First-principles data

Calculations on VSn (I4/mmm, No. 139) with WC (remark: doubtful: it includes the strain energy of another functional's geometry) yield an energy relative to the P6/mmm structure of 19.38 meV/atom.